Computed values

Br3 Cu2 Rb1 (space group Cmcm) was studied in HSE, where its calculated E_g (direct) equals 3.40 eV and its calculated E_g^SOC equals 3.38 eV. C6H8Ag2N4O6S (space group P-1) was studied in HSE, where its calculated E_g (direct) equals 2.74 eV and its calculated E_g^SOC equals 2.60 eV. Within HSE, Cl9 K2 Nb3 (space group C2/m) is found to have a calculated E_g (direct) of 1.56 eV. Within HSE, C6H13N15O5 (space group P-1) is found to have a calculated E_g (direct) of 3.94 eV and a calculated E_g^SOC of 3.91 eV. Within r2SCAN+rVV10, Ag1 Br4 Hg1 Li1 (space group Imma) is found to have a calculated E_g (direct) of 1.12 eV and a calculated E_g^SOC of 1.09 eV. Within HSE, Nb2 Se4 Sr1 (space group Pbcm) is found to have a calculated E_g (direct) of 1.20 eV, a crystallographic density D_x of 5.90 g/cc and a decomposition energy (negative if stable) of 19 meV/atom. Within HSE, As1 Br6 Li1 Na2 (space group R3) is found to have a calculated E_g (direct) of 4.08 eV, a calculated E_g^SOC of 3.90 eV and a calculated spin-orbit-corrected direct band-gap energy of 3.98 eV. Cd1 In1 P1 Se1 (space group R3m) was studied in HSE, where its calculated E_g (direct) equals 1.30 eV.